Calculated properties

CuAl2-type FeGe2 was studied in DFT-r2SCAN, where its unit cell volume equals 172.0 Å³ and its number of formula units Z equals 4.

ScMg7 intermetallic (P-43m, no. 215) was studied in DFT-r2SCAN, where its unit cell volume equals 729.3 Å³, its number of formula units Z equals 4 and its volume per atom equals 22.79 Å³.

Within MS-PBEl, the cesium sodium gallium hydride Cs2NaGaH6 (Fm-3m, no. 225) is found to have a volume of the conventional unit cell of 665.2 Å³, a number of formula units Z of 4 and a volume per atom of 16.63 Å³.

NiMn2O4 (Imma) was studied in DFT-PBE, where its cell volume equals 290.9 Å³ and its number of formula units Z equals 4.